Simulation summary

optPBE-vdW gives cuprous chromite (space group No. 63) (-3% uniaxial strain parallel to [100]) a magnetic moment per atom of 0.00 μ_B/atom.
r2SCAN predicts that Ti₆GeTe₂ (space group No. 189) has a mean atomic volume of 18.0 Å³ per atom.
OFR2 gives L12 Zn₃Ti (space group No. 221) a DOS within ~0.4 eV of EF of 0.729 states/eV per atom.
r2SCAN gives BaK₂GeO₄ (space group No. 82) an electron effective mass for density of states calculations of 0.44 m₀, an effective density of states for electrons at room temperature of 7.4e+18 per cm³, an energy difference between the first and second conduction bands of 2.75 eV, an effective mass of a hole (m*h) of 9.8 m₀, a hole density-of-states effective mass of 18 m₀ and a 300 K effective density of valence-band states NV of 1.9e+21 per cm³.
r2SCAN gives Hf₂ScN₂ (space group No. 71) an elastic tensor component C11 of 356 GPa, an elastic tensor component C12 of 86.0 GPa, an elastic tensor component C13 of 79.8 GPa, an elastic tensor component C22 of 461 GPa, an elastic tensor component C23 of 108 GPa and an elastic tensor component C33 of 277 GPa.
r2SCAN, from the optical spectrum gives Tl2NbS2 (space group P63/mmc) a free-carrier plasma frequency ωp of 5.01 eV.
HSE06 predicts that Mg₅Sr (space group No. 191) has a DOS within ~0.2 eV of EF of 0.524 states/eV per atom.
HSE06+D3(BJ) predicts that AuAgS₂ (space group No. 12) (-1% uniaxial strain parallel to [100]) (remark: doubtful) has a calculated minimum vertical band gap of 1.673 eV.
r2SCAN with HSE06 band edges gives Sc vacancy in KScO2 (space group R-3m) a PL FWHM (300 K, electron capture, initial charge -2) of 0.65 eV.
r2SCAN predicts that PdRhLaSi₂ (space group No. 119) has a mean atomic volume of 17.8 Å³ per atom.
r2SCAN gives a vacancy–H defect pair (V_In–Hᵢ) in c-indium(III) oxide (remark: the host may rearrange around v_In–H_i(+2); the host may rearrange around v_In–H_i(+1)) a (+2/+1) thermodynamic transition level above the valence band edge of -0.06 eV.
vdW-DF2 gives substitutional Ge on the As site (Ge_As) (site 4 of 4) in GaIn₂PAs₂ (space group No. 6) (sublattice concentration 1/8) a calculated electronic gap between occupied and empty levels of 0.000 eV.